DFT results

crystal; symmetry; case; method; remark; surface energy [J/m²]
Ti2WRh; P4/mmm, #123; (110) facet, 8.7 Å thin film; LDA; doubtful: it includes the strain energy of another functional's geometry; 2.78
KMnHP3O10; C2/c, #15; (110) facet, terminated by half a layer of MnH over K; r2SCAN+U; -; 0.50
CsICl6; R-3m; (11-20) surface, 15.0 Å film; mBEEF; doubtful: it includes the strain energy of another functional's geometry; 0.06
BaCu3Se3; Pm-3n; (211) surface; r2SCAN; -; 0.37
PbPd2O4; I4_1/a, #88; (211) facet; r2SCAN; -; 1.18
NaLiLu2(NO3)8; P1, #1; (010) facet; r2SCAN; -; 0.21
BaAl4O7; C2/c, #15; (10-1) facet; r2SCAN; -; 1.36
Sr3Y(BO3)3; R-3; (31-42) surface, ending in O over O, O and BO; r2SCAN; -; 1.32
Lu3Au3Bi4; I-43d, #220; (321) facet; r2SCAN; may be polar; 0.79
Ti3V2Si3; P63/mcm; (0001) surface; r2SCAN; -; 2.30
La5Ag4; C2/m, #12; (010) facet, 8.0 Å thin film; PET-OMat-S (machine-learned potential); -; 0.66
Hg3ZnSe4; I-42m; (100) surface, 6.0 Å film; LDA; doubtful: it includes the strain energy of another functional's geometry; 0.83
Au2ThF8; P-1, #2; (01-1) facet; r2SCAN+rVV10; -; 0.23
InSb-IV; Cmcm; (021) surface; RPBE; -; 0.18
Mg2InO2(BO3); Pbam, #55; (201) facet; r2SCAN+rVV10; -; 1.27
BaMg5Ag2; Immm, #71; (011) facet, terminated by half a layer of Ba over Mg; r2SCAN; -; 0.79
TiCoSi; Pnma, #62; (100) facet; r2SCAN; -; 2.60
Hf5Ru4Co; P4/mmm, #123; (110) facet, 9.1 Å thin film; HSE06; doubtful: it includes the strain energy of another functional's geometry; 2.43
In10SnS14; Pm, #6; (010) facet; r2SCAN; -; 0.66
BiInS2; P2_1/m, #11; (100) facet; r2SCAN+rVV10; -; 0.38
MgZr2H6; P-3m1, #164; (0001) facet; r2SCAN; -; 0.86
LaNiGeH; P4/nmm, #129; (102) facet, without spin polarization; r2SCAN; -; 1.04
Ca5Mg4V6O24; Fddd, #70; (001) facet; r2SCAN; may be polar; 1.00
MgFe2Ir4Al; P4mm; (001) surface; r2SCAN; -; 2.22
C40 NbSi2; -; (10-11) facet; PBEsol; -; 2.17
Li3CuCl4; R3m, #160; (11-20) facet, 9.5 Å thin film; PBEsol; -; 0.20
Ba3Mg7In4; C2/m; (010) surface, ending in Ba3Mg7In4 over Ba3Mg7In4; r2SCAN; -; 0.68
CaLa2Ni4Ga2; C2/m, #12; (110) facet, 7.6 Å thin film; MS-B86bl; doubtful: it includes the strain energy of another functional's geometry; 1.21
NiCuAl2; R3m, #160; (11-20) facet, 4.1 Å thin film; PBEsol; -; 1.56
Zn27O26Se; F-43m, #216; (110) facet; r2SCAN; -; 0.98
Ga2SnTe; P-4m2, #115; (113) facet; r2SCAN; -; 0.52
CuMnFeS4; P4_122, #91; (100) facet, terminated by half a layer of S over half a layer of Mn, half a layer of S and Cu2MnFeS4; r2SCAN; -; 0.80